First-principles data

compound, symmetry, case, method, result, experiment
orthorhombic MgMoTeO6, "P2_12_12, no. 18", -, r2SCAN+rVV10, D_calc 4.91 g/cm3; energy above the lowest-energy combination of other phases 11 meV/atom; cohesion energy 5.10 eV atom⁻¹, -
cubic RbB6 (rubidium boride), "Pm-3m, no. 221", -, r2SCAN, D_calc 3.23 g/cm3; energy above the lowest-energy combination of other phases -9 meV/atom; cohesion energy 5.42 eV atom⁻¹; density of states at the Fermi level 0.19 per eV per atom, -
tetragonal KTi2F6 (potassium titanium fluoride), "P4/nmm, no. 129", -, r2SCAN, D_calc 3.08 g/cm3; energy above the lowest-energy combination of other phases 30 meV/atom; cohesion energy 5.13 eV atom⁻¹, -
GaSe, -, sheet, LDA, valence band maximum below the vacuum level 5.90 eV, -
GeBi2I2, R-3m, "sheet, 2 layers", PBE+D3(BJ), cleaving energy 0.27 J/m², -
tetragonal Co4Zn3Ge3 (cobalt zinc germanide), "I4/mmm, no. 139", -, r2SCAN, mean atomic volume 12.9 A^3/atom, -
monoclinic HfNF, "P2_1/c, no. 14", -, r2SCAN, net magnetization 0.00 μB/atom, -
alpha-quartz SiO2, "P3_121, no. 152", -, PBEsol, lowest optical phonon frequency at Γ (imaginary shown as negative) 121.8 1/cm; mean κ_lat (T = 300 K) 5.023 W/(m K); κ_lat ⊥ c at room temperature 4.037 W/(m K); c-axis component of the lattice thermal conductivity tensor at room temperature 6.994 W/(m K); isotropic average of the lattice thermal conductivity tensor at room temperature in the absence of isotopic disorder 5.033 W/(m K), "thermal conductivity = 7.6 W/(m K) (quartz, 293 K), thermal conductivity = 6.8 W/(m K) (α-quartz, single crystal, in the basal plane, 273 K), thermal conductivity = 13 W/(m K) (quartz, single crystal, along c, approximate value)"